Simulation summary

## Ta2O5 glass, Cu-on-Ta substitution, site-averaged
r2SCAN results
remark: the same calculation in HSE06 failed its lab check; a learned potential made the glass
transition level above valence band (0/-3): 1.14 eV